Computed values

Zr2Mn2Si2C in C2/m; DFT (r2SCAN); enthalpy of formation: -0.7 eV/atom
La4GeSbTe2 in P2/m, no. 10; DFT (PBEsol); shear modulus μ: 32 GPa; Young's modulus (Y): 82 GPa
seleninyl difluoride in Pca21, no. 29; hybrid DFT (HSE06); calculated bandgap energy: 5.5 eV
Cr3Si-type V3Ni; DFT (r2SCAN); atomic volume: 12 Å3/atom
BaGeTeO6 in P-6c2, no. 188, electron carriers; HSE06+SOC; Seebeck coefficient (1e+18 cm⁻³ doping, 900 K): -550 μV K⁻¹; Seebeck coefficient (1e+19 cm⁻³ doping, 900 K): -353 μV K⁻¹; Seebeck coefficient (1e+20 cm⁻³ doping, 900 K): -170 μV K⁻¹
Ca2YBiO6 in R3, no. 146, temp. 600 K; DFT (r2SCAN); lattice thermal conductivity κL of an individual 100 nm crystallite along the a axis: 2.9 W/m·K; lattice thermal conductivity along the b axis within a single 100 nm grain: 2.9 W/m·K; intragrain lattice thermal conductivity along c for a grain size of 100 nm: 2.6 W/m·K
Sr in Cu at 900 K; DFT (r2SCAN); free energy of grain boundary segregation: -1.94 eV; grain boundary segregation energy for the lowest-energy site: -2.33 eV; solute misfit volume: 20.6 Å3
Na2Bi2PaSe6 in C2/m, no. 12; r2SCAN+rVV10; minimum Pa–Se interatomic distance: 2.86 Å; minimum Bi–Se interatomic distance: 2.91 Å; minimum Na–Se interatomic distance: 2.99 Å
KLiSO4 in P31c; DFT (r2SCAN); largest electro-optic tensor element rij: 1.35 pm/V; maximum electro-optic figure of merit n³r: 4.39 pm/V; largest electro-optic n³r normalised to the permittivity along the field: 0.84 pm/V
Pt2PdIn in P4/mmm, no. 123; DFT (r2SCAN); enthalpy of formation: -0.5 eV/atom
tetragonal Li2CN2(101) deposited on InSe(0001) [P-6m2]; r2SCAN+rVV10 with HSE06 band edges; valence band lineup (Li2CN2 measured from InSe): 0.38 eV; conduction band lineup (Li2CN2 measured from InSe): 4.19 eV
CsAuZnSe2 in Cmme, no. 67; M06; calculated bandgap energy: 3.4 eV
L10 MnPd, uniaxial strain ∥ [110]: -2.25%; hybrid DFT (HSE06); net magnetization: 0.0 μB per atom
NiPd2F6 in P63/mcm, no. 193; r2SCAN+U (remark: the magnetic order is undecided); maximum magnetic moment on an individual atom: 1.74 μ_B; saturation magnetization: 0.00 T; energy of the lowest non-ferromagnetic order relative to the ferromagnetic state: -5 meV per magnetic atom
Rb3La2YO6 in C2/m; DFT (r2SCAN); formation energy relative to the convex hull: 8 meV/atom; atomisation energy per atom: 5.47 eV/atom; crystallographic density Dx: 5.28 g cm⁻³
Y2UC3 in C2/m; hybrid DFT (HSE06); calculated bandgap energy: 0.5 eV